ZnSiO₃ ilmenite / HSE06 (remark: without LO-TO splitting) / top optical phonon 803 cm-1
La3Mg2Ge4 (space group C2/m) / r²SCAN / mean interband ε2 from 800 to 2500 nm 22